First-principles data

Q: What does r²SCAN give for orthorhombic TiTaMo3(0 1 0) surface (Fmm2) (9.1 Å film)?
A: The DOS within ~0.2 eV of EF is 0.937 states/eV per atom.

When Mg0.5Zn0.5O (alloy) is measured, the band gap is 4.5 eV (film, metastable solid solution).
Task: estimate the PBEsol result for tetragonal ordered Mg0.5Zn0.5O(1 0 0) surface (P4/nmm) (7.5 Å film).
Answer: calculated energy band gap 0.6 eV

Q: What does r2SCAN+rVV10 give for Sc8Co2Ru (C2/m)?
A: The cell volume per atom is 19 A^3/atom.

Q: What does r2SCAN+rVV10 give for Sr2CuO2I2 (I4/mmm)?
A: The modulus of rigidity is 24.8 GPa, the E-modulus is 60.8 GPa, the Poisson ratio (ν) is 0.22, the ρ_calc is 5.44 g/cm3, the bulk modulus is 27.5 GPa and the universal elastic anisotropy (AU) is 2.8.

Task: estimate the r2SCAN+rVV10 result for Ba4ZnIn (P4/mmm).
Answer: modulus of rigidity 9.4 GPa, E-modulus 23.5 GPa, Poisson ratio (ν) 0.25, ρ_calc 4.50 g/cm3, bulk modulus 15.2 GPa and universal elastic anisotropy (AU) 0.42

Q: What does r2SCAN+rVV10 give for rhombohedral KTl2HoCl6 (R-3)?
A: The Vzz at the K nucleus is 1.69 ×10²¹ V/m², the EFG asymmetry parameter η at the K site is 0.00, the K quadrupolar coupling magnitude is 2.47 MHz, the highest ν_NQR(K) is 1.23 MHz, the Vzz at the Tl nucleus is 4.18 ×10²¹ V/m² and the EFG asymmetry parameter η at the Tl site is 0.00.

Q: What does r2SCAN+rVV10 give for rhombohedral Na3Sc3CrTe8 (R-3m)?
A: The spin polarisation of the current is 7 %.

Task: estimate the r2SCAN+rVV10 result for chlorine on the tellurium site (site 2 of 2) in monoclinic ordered ZnS0.2Te0.8 (Cm) (1 in 12) (remark: doubtful).
Answer: substitution energy 0.8 eV

Q: What does r2SCAN+D3(BJ)-ATM give for tetragonal SrAgSCl (P4/nmm) (-1.2% uniaxial strain along [001])?
A: The min. optical phonon freq. at Γ (imag. as negative) is 41.98 1/cm, the average high-frequency dielectric constant is 5.124 and the n∞ (orientational average) is 2.264.

Task: estimate the r2SCAN shifted to the HSE06 gap with spin–orbit coupling result for trigonal CsBiZnF6 (P-31c).
Answer: RI (long-wavelength limit) 1.54, ε∞ 2.37, refractive index at a wavelength of 589 nm 1.56, birefringence in the long-wavelength limit 0.036, birefringence value (Δn) at λ = 589 nm 0.038 and reciprocal dispersive power 36

Task: estimate the r²SCAN result for tetragonal Ca2NiZn4Ga3 (P-4m2).
Answer: Ga 4p electron count per atom (filled states) 3.4 and occupied Ga 4p band center relative to the Fermi level -2.56 eV

Task: estimate the PET-OMAD-S (machine-learned potential) result for orthorhombic ordered NaMg0.5Zn0.5Sb0.75As0.25 (Fmm2).
Answer: heat of formation -0.3 eV per atom

Q: What does r²SCAN give for monoclinic Cu3O2(SO4) (P21)?
A: The heat of formation is -1.0 eV per atom.

Task: estimate the r2SCAN+U result for Ca2CoPtO6 (P-1) (remark: has imaginary modes; without LO-TO splitting).
Answer: highest-frequency Γ mode without LO–TO splitting 692 1/cm

Task: estimate the r2SCAN with spin–orbit coupling result for Y4N2Te2S (C2/m) (remark: The undoped crystal's own electrons and holes change the coefficient by 10 μV/K or more up to 10¹⁸ per cm³ at 900 K, and the second set's often at heavier doping and lower temperature too. Those values hang on the gap, and on giving electrons and holes the same relaxation time. r2SCAN usually makes a gap too narrow. HSE06 gives these bands a gap of 1.51 eV).
Answer: intrinsic Seebeck coefficient at 600 K 205 uV/K and intrinsic Seebeck coefficient at 900 K 75 uV/K

Q: What does r2SCAN+rVV10 give for monoclinic C10H8F6N8O (Cc)?
A: The C 2p electron count per atom (filled states) is 2.1, the carbon 2p band centre (filled states only, valence band top at zero) is -6.22 eV, the H 1s electron count per atom (filled states) is 0.6, the hydrogen 1s band centre (filled states only, valence band top at zero) is -6.65 eV, the O 2p electron count per atom (filled states) is 4.6 and the oxygen 2p band centre (filled states only, valence band top at zero) is -3.65 eV.

Q: What does r²SCAN give for tetragonal Sc3In2Ga (P4/mmm)?
A: The K0 is 75 GPa.

Q: What does r²SCAN give for NaYCu2P2 (P-3m1)?
A: The Y 4d partial density of states at the Fermi level per eV per Y atom is 0.29, the Cu 3d partial density of states at the Fermi level per eV per Cu atom is 0.045 and the P 3p partial density of states at the Fermi level per eV per P atom is 0.099.

Q: What does r²SCAN give for tetragonal ScMgAl2 (P4/mmm)?
A: The width of the photon-energy range with hyperbolic dispersion is 0.00 eV and the absorptive part ε2 of the interband dielectric function averaged from 800 to 2500 nm is 21.

Q: What does r2SCAN+rVV10 give for tetragonal Ag2HgGeSe4 (I-42m)?
A: The N(EF) is 0.003 per eV per atom.

Task: estimate the LDA result for MgLi2SiTe4 (I-42m) (+2% uniaxial strain along [100]).
Answer: E(ε) − E(0) 0.763 meV per atom and tension-positive uniaxial stress 0.444 GPa

Task: estimate the r²SCAN result for triclinic ordered CuIn0.5Al0.5Se1.5S0.5(0 1 -1) surface (P1) (Se-terminated, with In beneath, from the bulk band edges).
Answer: surface IP 5.3 eV

Task: estimate the r²SCAN result for cubic Pd3Bi2S2 (I213).
Answer: Pd 4d electron count per atom (filled states) 9.1, occupied Pd 4d band center relative to the Fermi level -3.52 eV, Bi 6s electron count per atom (filled states) 1.9, occupied Bi 6s band center relative to the Fermi level -11.22 eV, Bi 6p electron count per atom (filled states) 2.8 and occupied Bi 6p band center relative to the Fermi level -3.42 eV

Task: estimate the r2SCAN+rVV10 result for Y2CdS4 thiospinel.
Answer: frequency of the highest phonon mode 348 1/cm, ωLO,max at Γ 345 1/cm, phonon band centre 190 1/cm, equivalent Debye temperature for the first phonon frequency moment 364 K, maximum phonon gap 10 1/cm and zero-point vibrational energy 35.3 meV per atom